DFT results

| formula | symmetry | theory | calculated absorption edge offset above E_g [eV] | E_onset (direct absorption, α = 10/μm) [eV] | α_direct at λ = 589 nm [per μm] | ideal PCE at 0.5 μm absorber thickness (direct transitions only) [%] |
|---|---|---|---|---|---|---|
| WHCl₆ | P-1, triclinic | r²SCAN+U+rVV10 shifted to the HSE06 gap | 0.19 | 2.54 | 0.98 | 22.6 |